DFT results

r²SCAN predicts that orthorhombic CoTi3N [#63] has an E_hull of 34 meV atom⁻¹, a cohesive energy per atom of 5.72 eV per atom, a N(E_F) of 0.43 per eV per atom, a band value of the electronic specific heat coefficient of 5.05 mJ/(mol K²) and a theoretical density of 5.71 g cm⁻³.
PBEsol+DMFT gives tetragonal Ga2AgNb [#123] a γ of 2.648 mJ/(mol K²).